Computed values

According to LDA, YP2O6F [C2] (remark: without LO-TO splitting) has a highest Γ-point phonon frequency of 1277 cm⁻¹.
At the optB88-vdW level, HfSiC2 [P3m1] (-1.5% biaxial strain parallel to (11-20), zero out-of-plane strain) shows an electron effective mass m* of 0.54 m₀.